Simulation summary

crystal; symmetry; theory; remark; magnetic moment [μB per formula unit]
orthorhombic GdTaB4; Pbam; r2SCAN; the magnetic order is undecided; 6.97
orthorhombic SnGeS2; Pmc21; r2SCANh; -; 0.00
cubic CsNdTe2; Fd-3m; vdW-DF-cx; 4f moments left out; 0.00
tetragonal LiSrAuSbAs; P4/nmm; PBE; -; 0.00